Calculated properties

At the PBE level, FeH2Zr [Cmcm, #63] shows a unit cell volume of 145.5 Å³ and a number of formula units Z of 4.